First-principles data

crystal & symmetry & method & maximum local moment m_max [μ_B] & magnetization [T] & absolute spin polarisation at the Fermi level [%] & energy of the lowest non-ferromagnetic order relative to the ferromagnetic state [meV per magnetic atom] \\
\hline
Mn₅Ga₂Al intermetallic & I4/mmm, #139 & r2SCAN meta-GGA & 3.81 & 0.00 & 0.00 & -67 \\